DFT results

## 2H delafossite CuGaO2
r2SCAN+D3(BJ) results
volume of the unit cell (8 atoms): 86.17 Å³

## Mg3Pt3Al2 (Immm, No. 71)
PET-OMat-S (machine-learned potential) results
cell volume V (16 atoms): 257.5 Å³
volume per atom: 16.09 Å³

## Zn4S3Se (P3m1, No. 156)
LDA+U results
unit cell volume: 155.5 Å³
number of formula units Z: 1

## Mg2CuF8 (C2/m, No. 12)
PBEsol results
unit cell volume: 243.0 Å³
number of formula units Z: 2
volume per atom: 11.05 Å³

## Bi3O4I (P4/mmm, No. 123)
LDA results
volume of the conventional unit cell (8 atoms): 149.2 Å³

## Gd2Sn2O7 (Fd-3m)
HSE06 results
volume of the unit cell: 1146 Å³
number of atoms in the cell: 88

## TlIrO3 (R-3)
rev-vdW-DF2 results
unit-cell volume (hexagonal axes): 482.1 Å³
number of atoms in the cell: 30

## K2NiF4-type Ba2ZrO4
r2SCAN results
unit cell volume (Z = 2): 237.3 Å³